Within r2SCAN+rVV10 with HSE06 band edges, F incorporated on the S sublattice in MoSeS in P3̄m1 is found to have an unpaired-spin count for q = +1 of 0.00 and an unpaired-spin count for q = 0 of 1.

Within r2SCAN+rVV10 with HSE06 band edges, the H interstitial in ZrCu₂Te₃ in C2/m is found to have an unpaired-spin count for q = 0 of 1 and an unpaired-spin count for q = -1 of 0.00.

A vacancy on the O sublattice in C₁₆H₆O₈Pb₂ in C2/m (site 8j at 0.12 0.13 0.33) was studied in r2SCAN+rVV10 with HSE06 band edges, where its unpaired-spin count for q = +2 equals 0.00, its unpaired-spin count for q = +1 equals 1, its unpaired-spin count for q = 0 equals 0.00 and its unpaired-spin count for q = -1 equals 1.

Within r2SCAN with HSE06 band edges, a vacancy on the O sublattice in RbVO₈P₂ in P2₁/c (site 4e at 0.04 0.02 0.9) (remark: further charges may be stable) is found to have an unpaired-spin count for q = +2 of 0.00, an unpaired-spin count for q = +1 of 1 and an unpaired-spin count for q = 0 of 2.